Computed values

[G₀W₀@r²SCAN] Bi1 Ca2 H1 (space group #129): complexity factor of the holes by G0W0 = 1.6, hole mass by G0W0, in the lightest direction = 0.20 mₑ, hole mass by G0W0, in the heaviest direction = 0.87 mₑ, assured complexity factor of the holes by G0W0 = 1.6, assured density-of-states mass of the holes by G0W0 = 0.55 mₑ